{"compound": "potassium tetrafluoroiodate", "space_group": "#140", "method": "r2SCAN shifted to the HSE06 gap", "direct-transition absorption onset at α = 1 × 10⁴ cm⁻¹ [eV]": 4.88, "calculated absorption onset relative to the band gap [eV]": 0.37, "direct-transition absorption onset at α = 10 × 10⁴ cm⁻¹ [eV]": 6.49, "α_direct at λ = 589 nm [per μm]": 0.00, "ideal solar cell efficiency for a 0.5 μm thick absorber with direct absorption only [%]": 0.0}
{"compound": "Rb₂ZrBr₄Cl₂", "space_group": "#139", "method": "r2SCAN+rVV10 shifted to the HSE06 gap", "direct-transition absorption onset at α = 1 × 10⁴ cm⁻¹ [eV]": 4.06, "calculated absorption onset relative to the band gap [eV]": 0.29, "direct-transition absorption onset at α = 10 × 10⁴ cm⁻¹ [eV]": 4.19, "α_direct at λ = 589 nm [per μm]": 0.00, "ideal solar cell efficiency for a 0.5 μm thick absorber with direct absorption only [%]": 0.1}
{"compound": "Li₂Cr(AsO₄)(CO₃)", "space_group": "#11", "method": "r2SCAN+U shifted to the HSE06 gap", "direct-transition absorption onset at α = 1 × 10⁴ cm⁻¹ [eV]": 5.10, "calculated absorption onset relative to the band gap [eV]": 0.19, "direct-transition absorption onset at α = 10 × 10⁴ cm⁻¹ [eV]": 5.78, "α_direct at λ = 589 nm [per μm]": 0.00, "ideal solar cell efficiency for a 0.5 μm thick absorber with direct absorption only [%]": 0.0}
{"compound": "CsCu(BF4)2", "space_group": "R-3", "method": "r2SCAN shifted to the HSE06 gap", "direct-transition absorption onset at α = 1 × 10⁴ cm⁻¹ [eV]": 6.80, "calculated absorption onset relative to the band gap [eV]": 2.50, "direct-transition absorption onset at α = 10 × 10⁴ cm⁻¹ [eV]": 10.56, "α_direct at λ = 589 nm [per μm]": 0.00, "ideal solar cell efficiency for a 0.5 μm thick absorber with direct absorption only [%]": 0.0}
{"compound": "TlGaSiF₆", "space_group": "#156", "method": "r2SCAN shifted to the HSE06 gap + spin-orbit coupling", "direct-transition absorption onset at α = 1 × 10⁴ cm⁻¹ [eV]": 5.40, "calculated absorption onset relative to the band gap [eV]": 0.02, "direct-transition absorption onset at α = 10 × 10⁴ cm⁻¹ [eV]": 5.55, "α_direct at λ = 589 nm [per μm]": 0.00, "ideal solar cell efficiency for a 0.5 μm thick absorber with direct absorption only [%]": 0.0}
{"compound": "Tl2RhF5", "space_group": "C2/c", "method": "r2SCAN shifted to the HSE06 gap", "direct-transition absorption onset at α = 1 × 10⁴ cm⁻¹ [eV]": 3.11, "calculated absorption onset relative to the band gap [eV]": 0.17, "direct-transition absorption onset at α = 10 × 10⁴ cm⁻¹ [eV]": 3.52, "α_direct at λ = 589 nm [per μm]": 0.00, "ideal solar cell efficiency for a 0.5 μm thick absorber with direct absorption only [%]": 3.4}
{"compound": "CaZrV₂O₈", "space_group": "#119", "method": "r2SCAN shifted to the HSE06 gap", "direct-transition absorption onset at α = 1 × 10⁴ cm⁻¹ [eV]": 4.38, "calculated absorption onset relative to the band gap [eV]": 0.40, "direct-transition absorption onset at α = 10 × 10⁴ cm⁻¹ [eV]": 4.90, "α_direct at λ = 589 nm [per μm]": 0.00, "ideal solar cell efficiency for a 0.5 μm thick absorber with direct absorption only [%]": 0.0}
{"compound": "BaFe₂(P₂O₇)₂", "space_group": "#2", "method": "r2SCAN+U shifted to the HSE06 gap", "direct-transition absorption onset at α = 1 × 10⁴ cm⁻¹ [eV]": 4.20, "calculated absorption onset relative to the band gap [eV]": 0.05, "direct-transition absorption onset at α = 10 × 10⁴ cm⁻¹ [eV]": 4.30, "α_direct at λ = 589 nm [per μm]": 0.00, "ideal solar cell efficiency for a 0.5 μm thick absorber with direct absorption only [%]": 0.0}
{"compound": "Cs₃NdAs₂O₆", "space_group": "#164", "method": "r2SCAN shifted to the HSE06 gap", "remark": "4f levels left out", "direct-transition absorption onset at α = 1 × 10⁴ cm⁻¹ [eV]": 4.39, "calculated absorption onset relative to the band gap [eV]": 0.00, "direct-transition absorption onset at α = 10 × 10⁴ cm⁻¹ [eV]": 4.77, "α_direct at λ = 589 nm [per μm]": 0.00, "ideal solar cell efficiency for a 0.5 μm thick absorber with direct absorption only [%]": 0.0}
{"compound": "CdCl2-type CdBr2", "space_group": "R-3m", "method": "r2SCAN+rVV10 shifted to the HSE06 gap", "direct-transition absorption onset at α = 1 × 10⁴ cm⁻¹ [eV]": 4.27, "calculated absorption onset relative to the band gap [eV]": 0.25, "direct-transition absorption onset at α = 10 × 10⁴ cm⁻¹ [eV]": 4.95, "α_direct at λ = 589 nm [per μm]": 0.00, "ideal solar cell efficiency for a 0.5 μm thick absorber with direct absorption only [%]": 0.0}
{"compound": "Rb2HgGeO4", "space_group": "I-4", "method": "r2SCAN shifted to the HSE06 gap", "direct-transition absorption onset at α = 1 × 10⁴ cm⁻¹ [eV]": 3.05, "calculated absorption onset relative to the band gap [eV]": 0.05, "direct-transition absorption onset at α = 10 × 10⁴ cm⁻¹ [eV]": 3.85, "α_direct at λ = 589 nm [per μm]": 0.00, "ideal solar cell efficiency for a 0.5 μm thick absorber with direct absorption only [%]": 3.8}
{"compound": "Rb3PbMn2F9", "space_group": "P-3m1", "method": "r2SCAN+U shifted to the HSE06 gap", "direct-transition absorption onset at α = 1 × 10⁴ cm⁻¹ [eV]": 5.22, "calculated absorption onset relative to the band gap [eV]": 0.17, "direct-transition absorption onset at α = 10 × 10⁴ cm⁻¹ [eV]": 5.24, "α_direct at λ = 589 nm [per μm]": 0.00, "ideal solar cell efficiency for a 0.5 μm thick absorber with direct absorption only [%]": 0.0}
{"compound": "caesium uranyl nitrate", "space_group": "#167", "method": "r2SCAN shifted to the HSE06 gap", "direct-transition absorption onset at α = 1 × 10⁴ cm⁻¹ [eV]": 4.95, "calculated absorption onset relative to the band gap [eV]": 0.00, "direct-transition absorption onset at α = 10 × 10⁴ cm⁻¹ [eV]": 5.50, "α_direct at λ = 589 nm [per μm]": 0.00, "ideal solar cell efficiency for a 0.5 μm thick absorber with direct absorption only [%]": 0.0}
{"compound": "arsenic(V) sulfide", "space_group": "#43", "method": "r2SCAN+rVV10 shifted to the HSE06 gap", "direct-transition absorption onset at α = 1 × 10⁴ cm⁻¹ [eV]": 3.11, "calculated absorption onset relative to the band gap [eV]": 0.12, "direct-transition absorption onset at α = 10 × 10⁴ cm⁻¹ [eV]": 3.58, "α_direct at λ = 589 nm [per μm]": 0.00, "ideal solar cell efficiency for a 0.5 μm thick absorber with direct absorption only [%]": 3.2}
{"compound": "Ba4OF6", "space_group": "P63mc", "method": "r2SCAN shifted to the HSE06 gap", "direct-transition absorption onset at α = 1 × 10⁴ cm⁻¹ [eV]": 5.40, "calculated absorption onset relative to the band gap [eV]": 0.13, "direct-transition absorption onset at α = 10 × 10⁴ cm⁻¹ [eV]": 6.33, "α_direct at λ = 589 nm [per μm]": 0.00, "ideal solar cell efficiency for a 0.5 μm thick absorber with direct absorption only [%]": 0.0}
{"compound": "CsCuMgS₂", "space_group": "#67", "method": "r2SCAN+rVV10 shifted to the HSE06 gap", "direct-transition absorption onset at α = 1 × 10⁴ cm⁻¹ [eV]": 3.56, "calculated absorption onset relative to the band gap [eV]": 0.28, "direct-transition absorption onset at α = 10 × 10⁴ cm⁻¹ [eV]": 4.38, "α_direct at λ = 589 nm [per μm]": 0.00, "ideal solar cell efficiency for a 0.5 μm thick absorber with direct absorption only [%]": 1.3}
{"compound": "Sr3AlN3", "space_group": "P21/c", "method": "r2SCAN shifted to the HSE06 gap", "direct-transition absorption onset at α = 1 × 10⁴ cm⁻¹ [eV]": 3.20, "calculated absorption onset relative to the band gap [eV]": 0.35, "direct-transition absorption onset at α = 10 × 10⁴ cm⁻¹ [eV]": 3.48, "α_direct at λ = 589 nm [per μm]": 0.00, "ideal solar cell efficiency for a 0.5 μm thick absorber with direct absorption only [%]": 2.5}
{"compound": "RbSrLaBr₆", "space_group": "#163", "method": "r2SCAN+rVV10 shifted to the HSE06 gap", "direct-transition absorption onset at α = 1 × 10⁴ cm⁻¹ [eV]": 5.84, "calculated absorption onset relative to the band gap [eV]": 0.11, "direct-transition absorption onset at α = 10 × 10⁴ cm⁻¹ [eV]": 6.14, "α_direct at λ = 589 nm [per μm]": 0.00, "ideal solar cell efficiency for a 0.5 μm thick absorber with direct absorption only [%]": 0.0}
{"compound": "AgTiO(AsO₄)", "space_group": "#15", "method": "r2SCAN shifted to the HSE06 gap", "direct-transition absorption onset at α = 1 × 10⁴ cm⁻¹ [eV]": 3.35, "calculated absorption onset relative to the band gap [eV]": 0.27, "direct-transition absorption onset at α = 10 × 10⁴ cm⁻¹ [eV]": 3.49, "α_direct at λ = 589 nm [per μm]": 0.00, "ideal solar cell efficiency for a 0.5 μm thick absorber with direct absorption only [%]": 2.2}
{"compound": "AgAlF₅", "space_group": "#71", "method": "r2SCAN shifted to the HSE06 gap", "direct-transition absorption onset at α = 1 × 10⁴ cm⁻¹ [eV]": 2.77, "calculated absorption onset relative to the band gap [eV]": 0.11, "direct-transition absorption onset at α = 10 × 10⁴ cm⁻¹ [eV]": 3.42, "α_direct at λ = 589 nm [per μm]": 0.00, "ideal solar cell efficiency for a 0.5 μm thick absorber with direct absorption only [%]": 5.7}
{"compound": "CaSnS₃", "space_group": "#148", "method": "r2SCAN shifted to the HSE06 gap", "direct-transition absorption onset at α = 1 × 10⁴ cm⁻¹ [eV]": 2.95, "calculated absorption onset relative to the band gap [eV]": 0.29, "direct-transition absorption onset at α = 10 × 10⁴ cm⁻¹ [eV]": 3.10, "α_direct at λ = 589 nm [per μm]": 0.00, "ideal solar cell efficiency for a 0.5 μm thick absorber with direct absorption only [%]": 5.1}
{"compound": "Sr2SiS4", "space_group": "Pnma", "method": "r2SCAN shifted to the HSE06 gap", "direct-transition absorption onset at α = 1 × 10⁴ cm⁻¹ [eV]": 4.21, "calculated absorption onset relative to the band gap [eV]": 0.19, "direct-transition absorption onset at α = 10 × 10⁴ cm⁻¹ [eV]": 4.78, "α_direct at λ = 589 nm [per μm]": 0.00, "ideal solar cell efficiency for a 0.5 μm thick absorber with direct absorption only [%]": 0.0}
{"compound": "Ca6Al7O16F", "space_group": "I-42d", "method": "r2SCAN shifted to the HSE06 gap", "direct-transition absorption onset at α = 1 × 10⁴ cm⁻¹ [eV]": 5.86, "calculated absorption onset relative to the band gap [eV]": 0.41, "direct-transition absorption onset at α = 10 × 10⁴ cm⁻¹ [eV]": 6.60, "α_direct at λ = 589 nm [per μm]": 0.00, "ideal solar cell efficiency for a 0.5 μm thick absorber with direct absorption only [%]": 0.0}
{"compound": "Rb₅I₃Br₂", "space_group": "#12", "method": "r2SCAN+rVV10 shifted to the HSE06 gap", "direct-transition absorption onset at α = 1 × 10⁴ cm⁻¹ [eV]": 4.93, "calculated absorption onset relative to the band gap [eV]": 0.06, "direct-transition absorption onset at α = 10 × 10⁴ cm⁻¹ [eV]": 5.93, "α_direct at λ = 589 nm [per μm]": 0.00, "ideal solar cell efficiency for a 0.5 μm thick absorber with direct absorption only [%]": 0.0}
{"compound": "RbPbSmBr₆", "space_group": "#163", "method": "r2SCAN+rVV10 shifted to the HSE06 gap", "remark": "4f levels left out", "direct-transition absorption onset at α = 1 × 10⁴ cm⁻¹ [eV]": 5.02, "calculated absorption onset relative to the band gap [eV]": 0.02, "direct-transition absorption onset at α = 10 × 10⁴ cm⁻¹ [eV]": 5.02, "α_direct at λ = 589 nm [per μm]": 0.00, "ideal solar cell efficiency for a 0.5 μm thick absorber with direct absorption only [%]": 0.0}
{"compound": "Sr₄PdO₆", "space_group": "#167", "method": "r2SCAN shifted to the HSE06 gap", "direct-transition absorption onset at α = 1 × 10⁴ cm⁻¹ [eV]": 3.62, "calculated absorption onset relative to the band gap [eV]": 0.29, "direct-transition absorption onset at α = 10 × 10⁴ cm⁻¹ [eV]": 3.89, "α_direct at λ = 589 nm [per μm]": 0.00, "ideal solar cell efficiency for a 0.5 μm thick absorber with direct absorption only [%]": 0.9}
{"compound": "BaTc(PO₄)₂", "space_group": "#12", "method": "r2SCAN shifted to the HSE06 gap", "direct-transition absorption onset at α = 1 × 10⁴ cm⁻¹ [eV]": 3.62, "calculated absorption onset relative to the band gap [eV]": 0.26, "direct-transition absorption onset at α = 10 × 10⁴ cm⁻¹ [eV]": 3.93, "α_direct at λ = 589 nm [per μm]": 0.00, "ideal solar cell efficiency for a 0.5 μm thick absorber with direct absorption only [%]": 0.9}
{"compound": "Rb₃LiCo₂Br₈", "space_group": "#164", "method": "r2SCAN+U+rVV10 shifted to the HSE06 gap", "direct-transition absorption onset at α = 1 × 10⁴ cm⁻¹ [eV]": 4.18, "calculated absorption onset relative to the band gap [eV]": 0.12, "direct-transition absorption onset at α = 10 × 10⁴ cm⁻¹ [eV]": 4.44, "α_direct at λ = 589 nm [per μm]": 0.00, "ideal solar cell efficiency for a 0.5 μm thick absorber with direct absorption only [%]": 0.0}
{"compound": "Rb3CuCd2F9", "space_group": "C2/m", "method": "r2SCAN shifted to the HSE06 gap", "direct-transition absorption onset at α = 1 × 10⁴ cm⁻¹ [eV]": 4.83, "calculated absorption onset relative to the band gap [eV]": 0.79, "direct-transition absorption onset at α = 10 × 10⁴ cm⁻¹ [eV]": 6.48, "α_direct at λ = 589 nm [per μm]": 0.00, "ideal solar cell efficiency for a 0.5 μm thick absorber with direct absorption only [%]": 0.0}
{"compound": "C₁₃H₁₄BrNO₄", "space_group": "#5", "method": "r2SCAN+rVV10 shifted to the HSE06 gap", "direct-transition absorption onset at α = 1 × 10⁴ cm⁻¹ [eV]": 3.85, "calculated absorption onset relative to the band gap [eV]": 0.07, "direct-transition absorption onset at α = 10 × 10⁴ cm⁻¹ [eV]": 5.41, "α_direct at λ = 589 nm [per μm]": 0.00, "ideal solar cell efficiency for a 0.5 μm thick absorber with direct absorption only [%]": 0.2}
{"compound": "K₃Lu(BO₃)₂", "space_group": "#58", "method": "r2SCAN shifted to the HSE06 gap", "direct-transition absorption onset at α = 1 × 10⁴ cm⁻¹ [eV]": 5.88, "calculated absorption onset relative to the band gap [eV]": 0.97, "direct-transition absorption onset at α = 10 × 10⁴ cm⁻¹ [eV]": 7.48, "α_direct at λ = 589 nm [per μm]": 0.00, "ideal solar cell efficiency for a 0.5 μm thick absorber with direct absorption only [%]": 0.0}
{"compound": "ThP₂N₄", "space_group": "#5", "method": "r2SCAN shifted to the HSE06 gap", "direct-transition absorption onset at α = 1 × 10⁴ cm⁻¹ [eV]": 3.21, "calculated absorption onset relative to the band gap [eV]": 0.20, "direct-transition absorption onset at α = 10 × 10⁴ cm⁻¹ [eV]": 4.05, "α_direct at λ = 589 nm [per μm]": 0.00, "ideal solar cell efficiency for a 0.5 μm thick absorber with direct absorption only [%]": 2.5}